Computed values

Compound; Symmetry; Theory; Calculated band gap [eV]
tetragonal AlB2As3; #119; PW91; 0.65